DFT results

Task: estimate the r²SCAN result for IrNiTi₂ in Fm3̄m, cubic.
Answer: free-carrier plasma frequency 4.38 eV, root mean square (RMS) electron velocity on the Fermi surface 3.51 ×10⁵ m/s and ρ0λ product 9.31 ×10⁻¹⁶ Ω m²

Q: What does r²SCAN give for Pt₉Pd₂Mn in P4/mmm, tetragonal?
A: The free-carrier plasma frequency is 5.60 eV, the root mean square (RMS) electron velocity on the Fermi surface is 3.72 ×10⁵ m/s, the ρ0λ product is 7.03 ×10⁻¹⁶ Ω m², the smallest principal plasma frequency is 4.98 eV, the highest plasma frequency ωp in any direction is 5.89 eV and the product of resistivity and electron mean free path along the most favourable axis is 6.47 ×10⁻¹⁶ Ω m².

Task: estimate the r2SCAN+rVV10 result for U₂TlSe₆ in Immm, orthorhombic.
Answer: free-carrier plasma frequency 3.55 eV, root mean square (RMS) electron velocity on the Fermi surface 10.7 ×10⁵ m/s, ρ0λ product 42.7 ×10⁻¹⁶ Ω m², smallest principal plasma frequency 0.05 eV, highest plasma frequency ωp in any direction 6.15 eV and product of resistivity and electron mean free path along the most favourable axis 14.3 ×10⁻¹⁶ Ω m²

Q: What does r²SCAN give for Pd₈Mn₂Sb in C2/m, monoclinic?
A: The free-carrier plasma frequency is 3.21 eV, the root mean square (RMS) electron velocity on the Fermi surface is 4.22 ×10⁵ m/s, the ρ0λ product is 21.9 ×10⁻¹⁶ Ω m², the smallest principal plasma frequency is 2.64 eV, the highest plasma frequency ωp in any direction is 3.70 eV and the product of resistivity and electron mean free path along the most favourable axis is 17.0 ×10⁻¹⁶ Ω m².

Q: What does r²SCAN give for Pb₂P₃O₁₀ in Cm, monoclinic?
A: The free-carrier plasma frequency is 1.45 eV, the root mean square (RMS) electron velocity on the Fermi surface is 1.82 ×10⁵ m/s, the ρ0λ product is 44.1 ×10⁻¹⁶ Ω m², the smallest principal plasma frequency is 1.07 eV, the highest plasma frequency ωp in any direction is 1.88 eV and the product of resistivity and electron mean free path along the most favourable axis is 26.9 ×10⁻¹⁶ Ω m².

Q: What does r²SCAN give for PdCa₂Si₂ in C2/m, monoclinic?
A: The free-carrier plasma frequency is 3.36 eV, the root mean square (RMS) electron velocity on the Fermi surface is 4.78 ×10⁵ m/s, the ρ0λ product is 22.2 ×10⁻¹⁶ Ω m², the smallest principal plasma frequency is 2.12 eV, the highest plasma frequency ωp in any direction is 3.98 eV and the product of resistivity and electron mean free path along the most favourable axis is 16.0 ×10⁻¹⁶ Ω m².

Q: What does r²SCAN give for Zn₃AuCu₄ in Pmma, orthorhombic?
A: The free-carrier plasma frequency is 7.31 eV, the root mean square (RMS) electron velocity on the Fermi surface is 9.97 ×10⁵ m/s, the ρ0λ product is 9.58 ×10⁻¹⁶ Ω m², the smallest principal plasma frequency is 7.04 eV, the highest plasma frequency ωp in any direction is 7.46 eV and the product of resistivity and electron mean free path along the most favourable axis is 9.07 ×10⁻¹⁶ Ω m².

Q: What does r²SCAN give for CoLaSi₂ in Cmcm, orthorhombic?
A: The free-carrier plasma frequency is 2.63 eV, the root mean square (RMS) electron velocity on the Fermi surface is 3.21 ×10⁵ m/s, the ρ0λ product is 25.1 ×10⁻¹⁶ Ω m², the smallest principal plasma frequency is 1.76 eV, the highest plasma frequency ωp in any direction is 3.24 eV and the product of resistivity and electron mean free path along the most favourable axis is 17.9 ×10⁻¹⁶ Ω m².

Task: estimate the r2SCAN+U result for Cr₅Mn₃O₁₆ in Cm, monoclinic.
Answer: free-carrier plasma frequency 0.77 eV, root mean square (RMS) electron velocity on the Fermi surface 0.89 ×10⁵ m/s, ρ0λ product 87.2 ×10⁻¹⁶ Ω m², smallest principal plasma frequency 0.36 eV, highest plasma frequency ωp in any direction 1.01 eV and product of resistivity and electron mean free path along the most favourable axis 60.9 ×10⁻¹⁶ Ω m²

Q: What does r²SCAN give for Zn₁₀AgZr in Pmmm, orthorhombic?
A: The free-carrier plasma frequency is 4.12 eV, the root mean square (RMS) electron velocity on the Fermi surface is 6.37 ×10⁵ m/s, the ρ0λ product is 20.5 ×10⁻¹⁶ Ω m², the smallest principal plasma frequency is 3.60 eV, the highest plasma frequency ωp in any direction is 4.98 eV and the product of resistivity and electron mean free path along the most favourable axis is 15.6 ×10⁻¹⁶ Ω m².

Q: What does r²SCAN give for AlZr₂Sc₃ in Cmmm, orthorhombic?
A: The free-carrier plasma frequency is 2.56 eV, the root mean square (RMS) electron velocity on the Fermi surface is 2.70 ×10⁵ m/s, the ρ0λ product is 21.8 ×10⁻¹⁶ Ω m², the smallest principal plasma frequency is 2.32 eV, the highest plasma frequency ωp in any direction is 2.67 eV and the product of resistivity and electron mean free path along the most favourable axis is 20.3 ×10⁻¹⁶ Ω m².

Q: What does r²SCAN give for beta′-RuTa?
A: The free-carrier plasma frequency is 6.92 eV, the root mean square (RMS) electron velocity on the Fermi surface is 5.61 ×10⁵ m/s, the ρ0λ product is 6.05 ×10⁻¹⁶ Ω m², the smallest principal plasma frequency is 6.72 eV, the highest plasma frequency ωp in any direction is 7.30 eV and the product of resistivity and electron mean free path along the most favourable axis is 4.87 ×10⁻¹⁶ Ω m².